1. hexagonal AuCrS₂ (P6₃/mmc): r2SCAN meta-GGA maximal altermagnetic spin-splitting energy 0.08 eV, avg. altermagnetic splitting ΔE_avg 0.014 eV, energy by which the lowest altermagnetic ordering is favored over its best non-AM competitor 3.7 meV per magnetic atom
2. tetragonal Cl₄Cr₂O₄W (I4₁/amd): r2SCAN+U maximal altermagnetic spin-splitting energy 0.27 eV, avg. altermagnetic splitting ΔE_avg 0.045 eV, energy by which the lowest altermagnetic ordering is favored over its best non-AM competitor 2.7 meV per magnetic atom